monoclinic PdSiSe$_3$ [C2/m, #12]
functional: r²SCAN and r²SCAN+rVV10
static dielectric constant: 8.9